[r²SCAN] Sr4Pd4O11 [Pm]: hole effective mass along the b axis = 2.3 m0, mh* at 4° from [10−1] = 2.8 m0, mh* at 5° from [101] = 5.1 m0
[r²SCAN] Fr5OsO6 [C2/m]: effective hole mass mh along the reciprocal axis a* = 4.0 m0, effective mass of holes in the c direction = 5.3 m0, hole effective mass along the b axis = 7.6 m0
[r²SCAN+rVV10] LiTlTmCl5 [C2/c]: hole effective mass mh* at 18° from the (100) normal = 0.60 m0, hole effective mass along the b axis = 2.0 m0, hole eff. mass (18° from c) = 7.8 m0
[r²SCAN+rVV10] LaHCl2 [P63/mmc]: hole effective mass in the ab plane = 4.5 m0, effective mass of holes in the c direction = 5.1 m0
[r²SCAN+rVV10] SrCa2Sn3Te6 [C2/m]: mh* at 21° from [10−1] = 0.39 m0, hole mass transverse to that direction = 0.29 m0
[r²SCAN+rVV10] C10H12CdO8 [C2/c]: hole effective mass along the b axis = 2.4 m0
[r²SCAN] CaSbO2Cl [Cmcm]: effective hole mass parallel to a = 0.80 m0, effective mass of holes in the c direction = 5.3 m0
[r²SCAN] SrAg2SnF8 [P2/m]: hole effective mass along the b axis = 4.0 m0, effective mass of holes in the c direction = 14 m0
[r²SCAN+rVV10] MgTe [Pmmn]: effective hole mass parallel to a = 0.39 m0, effective mass of holes in the c direction = 2.1 m0, hole effective mass along the b axis = 8.7 m0
[r²SCAN] Zn2InCr3S8 [R-3m]: hole effective mass in the ab plane = 2.8 m0, effective mass of holes in the c direction = 2.7 m0
[r²SCAN+U+rVV10] Rb2MoI2Cl4 [I4/mmm]: hole effective mass in the ab plane = 3.4 m0, effective mass of holes in the c direction = 1.3 m0
[r²SCAN+U] U3O7S [Pm]: effective mass of holes in the c direction = 22 m0
[r²SCAN+rVV10] C8H4O6U [C2/c]: hole effective mass along the b axis = 1.0 m0, effective hole mass parallel to a = 2.0 m0, hole effective mass mh* normal to the (001) plane = 26 m0
[r²SCAN+rVV10] C7H5AlCl2O2 [P-1]: effective hole mass parallel to a = 5.8 m0, effective hole mass along a direction 5 degrees from the crystallographic b axis = 16 m0
[r²SCAN+U+rVV10] NaCo2(SO3)2(OH)·H2O [P-1]: hole effective mass mh* at 17° from the (100) normal = 4.5 m0, mh* at 17° from [011] = 5.1 m0, mh* at 14° from [1−11] = 16 m0
[r²SCAN+rVV10] Ga2AlSb3 [I-4m2]: hole effective mass in the ab plane = 0.31 m0, effective mass of holes in the c direction = 0.32 m0